Computed values

With DFT-r2SCAN, we obtain for La4RhSi in C2/c an avg. Bader charge (La) of 0.86 e, an avg. Bader charge (Rh) of -1.55 e and an avg. Bader charge (Si) of -1.89 e.
Calculations on NaMnPuCl6 in P-31c with r²SCAN+U+rVV10 yield an E_f of -2.06 eV/atom.